- ordered Sc0.75Al0.25N in #221: r2SCAN+rVV10 theoretical VBM–CBM gap 0.81 eV
- low cristobalite (silica), (001) face, 7.1 Å thick film: rigid-ion Morse (force field) surface energy γ 2.27 J/m^2; vs lab value: SiO2 (phase not stated): mean surface energy 0.287 J/m² (surface free energy in vacuo)
- Br2Pt2Se in #119: rev-vdW-DF2 density ρ 8.44 g/cm³
- Br2La2Sn in #166: G0W0 from r2SCAN minimum direct gap from r²SCAN-based G₀W₀ 0.77 eV, offset of the smallest direct gap above the band gap in G0W0 starting from r2SCAN 0.36 eV